Calculations on Hf2SbSe2 in R-3m with r2SCAN+rVV10 yield an energy above hull of 131 meV/atom, a cohesive energy of 5.37 eV/atom, a states at Fermi level of 0.41 per eV per atom, an unenhanced Sommerfeld coefficient of 4.80 mJ/(mol K²), a density of 8.48 g/cm³ and a formation energy with spin-orbit coupling of -1.054 eV/atom.

With r²SCAN, we obtain for CoSn4 in I41/acd an energy above hull of 85 meV/atom, a cohesive energy of 3.47 eV/atom, a states at Fermi level of 0.37 per eV per atom, an unenhanced Sommerfeld coefficient of 4.35 mJ/(mol K²), a density of 7.95 g/cm³ and a formation energy with spin-orbit coupling of 0.088 eV/atom.

With r²SCAN, we obtain for Sn6MgBa2 in P-3m1 an energy above hull of 35 meV/atom, a cohesive energy of 3.29 eV/atom, a states at Fermi level of 0.40 per eV per atom, an unenhanced Sommerfeld coefficient of 8.46 mJ/(mol K²), a density of 6.13 g/cm³ and a formation energy with spin-orbit coupling of -0.474 eV/atom.

Calculations on La2MgCBi in P4/mmm with r2SCAN+rVV10 yield an energy above hull of 95 meV/atom, a cohesive energy of 4.68 eV/atom, a states at Fermi level of 0.37 per eV per atom, an unenhanced Sommerfeld coefficient of 4.40 mJ/(mol K²), a density of 6.90 g/cm³ and a formation energy with spin-orbit coupling of -0.563 eV/atom.

Calculations on Pt4IrFe5 in Pmmm with r²SCAN yield an energy above hull of 12 meV/atom, a cohesive energy of 5.62 eV/atom, a states at Fermi level of 0.40 per eV per atom, an unenhanced Sommerfeld coefficient of 9.4 mJ/(mol K²), a density of 15.06 g/cm³ and a formation energy with spin-orbit coupling of -0.289 eV/atom.

Calculations on YGe in Pnma with r²SCAN yield an energy above hull of 0.0 meV/atom, a cohesive energy of 4.97 eV/atom, a states at Fermi level of 0.41 per eV per atom, an unenhanced Sommerfeld coefficient of 1.96 mJ/(mol K²) and a density of 5.91 g/cm³.

With r²SCAN, we obtain for Ni5Sc in P6/mmm an energy above hull of 14 meV/atom, a cohesive energy of 4.81 eV/atom, a states at Fermi level of 0.71 per eV per atom, an unenhanced Sommerfeld coefficient of 10.08 mJ/(mol K²) and a density of 7.50 g/cm³.

With r²SCAN, we obtain for SnGaAu3 in C2/m an energy above hull of 44 meV/atom, a cohesive energy of 3.37 eV/atom, a states at Fermi level of 0.32 per eV per atom, an unenhanced Sommerfeld coefficient of 3.75 mJ/(mol K²), a density of 12.82 g/cm³ and a formation energy with spin-orbit coupling of -0.105 eV/atom.

With r²SCAN, we obtain for RuMn in Pnma an energy above hull of 49 meV/atom, a cohesive energy of 4.84 eV/atom, a states at Fermi level of 0.95 per eV per atom, an unenhanced Sommerfeld coefficient of 4.50 mJ/(mol K²) and a density of 9.62 g/cm³.

With r²SCAN, we obtain for Os4Y3Si12 in Cmce an energy above hull of 22 meV/atom, a cohesive energy of 5.90 eV/atom, a states at Fermi level of 0.20 per eV per atom, an unenhanced Sommerfeld coefficient of 8.9 mJ/(mol K²), a density of 7.40 g/cm³ and a formation energy with spin-orbit coupling of -0.577 eV/atom.

With r²SCAN, we obtain for Ni8ZnGe2 in C2/m an energy above hull of 80 meV/atom, a cohesive energy of 4.37 eV/atom, a states at Fermi level of 0.67 per eV per atom, an unenhanced Sommerfeld coefficient of 17.4 mJ/(mol K²) and a density of 9.13 g/cm³.

With r²SCAN, we obtain for Mg3RhPt2In3 in P-62m an energy above hull of 55 meV/atom, a cohesive energy of 3.83 eV/atom, a states at Fermi level of 0.36 per eV per atom, an unenhanced Sommerfeld coefficient of 7.65 mJ/(mol K²), a density of 9.03 g/cm³ and a formation energy with spin-orbit coupling of -0.569 eV/atom.